Calculated properties

ScGaSi2 (P-3m1) by r²SCAN => volume of the unit cell (Z = 2) 141.8 Å³
silicon dioxide (SiO2) (I-4m2) by MACE-MPA-0 (machine-learned potential) => volume of the unit cell 643.2 Å³, number of formula units Z 10
magnesium tellurite (MgTeO3) (Pnma) by PBEsol => unit cell volume (Z = 4) 238.0 Å³
Ti2WNi (Immm) by SevenNet-l3i5 (machine-learned potential) => volume of the conventional unit cell (Z = 2) 120.2 Å³
CrS2 (C2/m) by r2SCAN+rVV10 => unit-cell volume 211.7 Å³, number of formula units Z 4
zirconium diiodide (ZrI2) (P-3m1) by rev-vdW-DF2 => cell volume 92.16 Å³, number of atoms in the cell 3
C11H20N2S3 (P1) by SevenNet-0+D3(BJ) (machine-learned potential) => cell volume (Z = 1) 328.4 Å³
Fe2Au4Pd3 (C2/m) by HSE06 => unit-cell volume 287.9 Å³, number of formula units Z 2, volume per atom 15.99 Å³
InScO3 (P2/m) by PBEsol => unit-cell volume (10 atoms) 117.6 Å³
Fe3SnTe2 (P6_3/mmc) by r2SCAN+rVV10 => unit cell volume 255.6 Å³, number of formula units Z 2
TaNi3 (P2_1/m) by MACE-MPA-0 (a learned potential that was trained on PBE), at its own relaxed structure and not DFT's => volume of the conventional unit cell (16 atoms) 198.9 Å³, volume per atom 12.43 Å³
Rb2N2Cl (C2/m) by r2SCAN+rVV10 => volume of the unit cell 269.0 Å³, number of formula units Z 2
TaW2MoS8 (Pmm2) by r2SCAN+rVV10 => volume of the conventional unit cell (12 atoms) 220.8 Å³, volume per atom 18.40 Å³
Hf5W (P4/mmm) by r2SCAN+SOC => unit cell volume (Z = 1) 126.6 Å³
RbHo3Al10C10 (P2_1/m) by r²SCAN => unit cell volume 630.2 Å³, number of formula units Z 2, volume per atom 13.13 Å³
KCa3Pb3Cl13 (R3) by r²SCAN => unit-cell volume (hexagonal axes) 1694 Å³, number of formula units Z 3